First-principles data

Calculations on NiAs-type TiSe [P63/mmc] with r2SCAN yield a maximum local magnetic moment of 1.03 μ_B, a magnetization of 0.00 T, an abs(P(E_F)) of 0.00 % and an energy by which FM order is favored over the best competing order of -60.9 meV per magnetic atom.
With r2SCAN with HSE06 band edges, we obtain for V_{H} in CuNa2H3 [Cmce] (8f (0, 0.16, 0.95)) (remark: further charges may be stable) a spectral width of the emission at T = 300 K (e⁻ capture, initial q = +1) of 0.50 eV.
Calculations on SrLiP [P-6m2] (biaxial ε_∥ = -2.4%, (11-20) plane) with r2SCAN yield a lowest zone-centre optic mode frequency (negative when imaginary) of 149.6 cm⁻¹.
Calculations on LiO8 [P2/m] with r2SCAN+rVV10 (remark: without LO-TO splitting) yield a top zone-centre optical mode of 1578 cm⁻¹.
With HSE06, we obtain for Si7C [I-42m] a calculated minimum direct band gap of 0.995 eV.
With LDA, we obtain for Al2Ba [Fd-3m] a formation enthalpy of -0.29 eV per atom.
Calculations on C7H5NO5 [P-1] with r2SCAN+rVV10 yield a conduction-band effective mass of 6.80 m₀.
Calculations on O_{i} in takedaite (tricalcium borate) with r2SCAN with HSE06 band edges yield a number of unpaired electrons (q = +1) of 1, a number of unpaired electrons (q = 0) of 0.00, a number of unpaired electrons (q = -1) of 1 and a number of unpaired electrons (q = -2) of 0.00.
Calculations on Sr3PuRe2N8 [P-3m1] with r2SCAN yield a convex hull distance ΔE_hull of 0.0 meV/atom, a cohesive energy of 5.40 eV per atom, a ρ of 7.13 g/cm3 and an energy of formation including the spin-orbit interaction of -0.979 eV per atom.
Calculations on electrons as charge carriers in Ti2CaO5 [Pbam] with HSE06+SOC yield a Seebeck coefficient at 900 K and a carrier concentration of 1e+18 cm⁻³ of -774 μV/K, a Seebeck coefficient at 900 K and a carrier concentration of 1e+19 cm⁻³ of -576 μV/K, a Seebeck coefficient at 900 K and a carrier concentration of 1e+20 cm⁻³ of -378 μV/K and a Seebeck coefficient at 900 K and a carrier concentration of 1e+21 cm⁻³ of -178 μV/K.
Calculations on a two-dimensional crystal of ZrS2Br2 [C2/m] (1-layer) with HSE06+D3 yield a cleaving energy of 0.16 J m⁻².
With HISS, we obtain for PtMo2S6 [C2/m] (under an applied pressure of 6 GPa) an electronic DOS in a window of about ±0.2 eV centered on the Fermi energy of 0.212 states/eV per atom.
With r2SCAN, we obtain for CdPdCa [Pnma] a number of electrons in occupied 4d states per Pd atom of 9.7, a centre of gravity of the occupied Pd 4d states with respect to the Fermi energy of -2.86 eV, a number of electrons in occupied 4d states per Cd atom of 10 and a centre of gravity of the occupied Cd 4d states with respect to the Fermi energy of -9.03 eV.
Calculations on CuPd3Ca2Sb4 [P-4m2] with r2SCAN yield an imaginary part of the interband dielectric function at 0.5 eV of 79, an imaginary part of the interband dielectric function at 0.75 eV of 40, an imaginary part of the interband dielectric function at 1 eV of 31, an imaginary part of the interband dielectric function at 1.25 eV of 19, an imaginary part of the interband dielectric function at 1.5 eV of 12 and an imaginary part of the interband dielectric function at 2 eV of 5.9.
Calculations on non-crystalline Si0.296C0.568N0.136:H (19 at.% H, density 2.777 g/cm³) with r2SCAN+rVV10 (remark: a learned potential made the glass; this method failed its lab check; its conductivities tend to be low) yield an Allen–Feldman thermal conductivity κ_AF at T = 600 K of 1.55 W/m-K.
Calculations on K3AtBr2 [P-3m1] with HSE06 yield a calculated band gap of 4.05 eV.
With r2SCAN, we obtain for HfTi4In [Cmmm] a shortest Ti–Ti distance of 2.81 Å, a first-neighbor distance r(Hf–Ti) of 2.97 Å and a first-neighbor distance r(Ti–In) of 3.02 Å.
With r2SCAN, we obtain for a (100) slab of zircon-type bismuth vanadium tetraoxide a γ_surf of 0.38 J m⁻².
With r2SCAN, we obtain for Zr2HfMg [R3m] a plasma frequency of 3.89 eV, an RMS Fermi velocity of 3.40 ×10⁵ m/s, a ρ_0 × λ of 11.7 ×10⁻¹⁶ Ω m², a smallest principal plasma frequency of 2.17 eV, a highest plasma frequency ω_p in any direction of 4.51 eV and a ρ × λ (best axis) of 8.89 ×10⁻¹⁶ Ω m².
Calculations on holes in HgIn4As4Se [R3m] with r2SCAN+SOC (remark: The undoped crystal's own electrons and holes change the coefficient by 10 μV/K or more up to 10¹⁹ per cm³ at 300 K, up to 10¹⁹ at 600 K and up to 10²⁰ at 900 K, and the second set's often at heavier doping and lower temperature too. Those values, of which some even have their sign reversed, hang on the gap, and on giving electrons and holes the same relaxation time. r2SCAN can close a real gap) yield a Seebeck coefficient at 300 K and a carrier concentration of 1e+19 cm⁻³ of 183 μV/K, a Seebeck coefficient at 300 K and a carrier concentration of 1e+20 cm⁻³ of 84 μV/K and a Seebeck coefficient at 300 K and a carrier concentration of 1e+21 cm⁻³ of 44 μV/K.
With SCAN, we obtain for antifluorite dimagnesium stannide [Fm-3m] an incompressibility of 47 GPa. In experiments on Mg2Sn (Fm-3m), the bulk modulus is 41.3 GPa (Voigt average from measured stiffnesses).
With SevenNet-l3i5 (machine-learned potential), we obtain for Mg2Hg3Te5 [I-4m2] a volume of 36.2 A^3/atom.
Calculations on B_{O} in C-type dysprosium sesquioxide with DD-RSH-CAM (remark: further charges may be stable) yield a PL FWHM (300 K, hole capture, initial charge +2) of 0.61 eV.
Calculations on Al3AuSr [I4mm] with LDA yield a volume of 20.5 A^3/atom.